Simulation summary

With PBEsol, we obtain for palladium ditelluride (PdTe2) (P-3m1) (at a pressure of 0.5 GPa) an a of 4.032 Å, a unit-cell parameter c of 5.054 Å, a crystal density of 8.438 g/cm³, an average distance from each atom to its closest neighbor of 2.694 Å, a shortest Pd–neighbor distance in the first coordination shell of 2.694 Å and a largest Pd–ligand distance in the first coordination shell of 2.694 Å. When PdTe2 (CdI2 type, P-3m1) at ambient pressure is measured, the density is 8.29 g/cm³ (polycrystal). When PdTe2 (merenskyite, P-3m1) at ambient pressure is measured, a = 4.037, c = 5.132 Å.
Calculations on BaEu3O4 (Pm-3m) with PBE yield an a of 5.213 Å, a crystal density of 7.706 g/cm³ and an average distance from each atom to its closest neighbor of 2.606 Å.